Calculated properties

compound; space group; functional; remark; formation energy per atom [eV per atom]
SrPt2SiAl; I-4m2; HSE06; -; -0.99
VPd6Cu5; Cmmm; HSE06; doubtful: it includes the strain energy of another functional's geometry; -0.24
monoclinic Cs2Te2S; P2_1, No. 4; r2SCAN+rVV10; -; -0.96
monoclinic Zn2Sb2O7; C2/m, No. 12; r2SCAN-L; -; -1.39
hexagonal Mo3InSe3; P6_3/m, No. 176; r2SCAN+rVV10; -; -0.50
monoclinic Mn8O13F3; Pm, No. 6; r2SCAN+U; -; -2.01
tetragonal BiMgCaH; P4/nmm, No. 129; vdW-DF3-opt1; -; -0.61
tetragonal Ga2Co2Mn2SrGe2; P4mm, No. 99; r²SCAN; -; -0.28
monoclinic ThRb5O5; C2/m, No. 12; r²SCAN; -; -1.91
orthorhombic RuMn; Imma, No. 74; optB86b-vdW; doubtful: it includes the strain energy of another functional's geometry; 0.21
MgS5; P42; HSE06; -; -0.38
hexagonal WCoP2; P6_3/mmc, No. 194; RPA@r2SCAN; -; -0.46
orthorhombic Ag2SiTe3; Cmc2_1, No. 36; r²SCAN; -; -0.10
Ba2HfSe4; I4/mmm; r²SCAN; -; -2.04
tetragonal Ga2S2Te; I4_1md, No. 109; WC; doubtful: it includes the strain energy of another functional's geometry; -0.56
orthorhombic OsIrRbO6; Imma, No. 74; r²SCAN; -; -1.20
monoclinic Sn4Si7C; Pm, No. 6; MS-B86bl; doubtful: it includes the strain energy of another functional's geometry; 0.36
orthorhombic Al5Ag7Ba; Imm2, No. 44; r²SCAN; -; -0.14
tetragonal Al4Ni2CoNb; P4/mmm, No. 123; MS-B86bl; -; -0.47
orthorhombic NpSr2CsO5; Immm, No. 71; r2SCAN+U; -; -3.00
hexagonal lithium potassium sulfate; -; r²SCAN; -; -2.05
tetragonal Sc2Cu2Sr2BaO5S2; I4/mmm, No. 139; r²SCAN; -; -2.68
C15 LuFe2; Fd-3m; PBE+D3; -; -0.19
cubic CoGaNb6; Pm-3, No. 200; r²SCAN; -; -0.14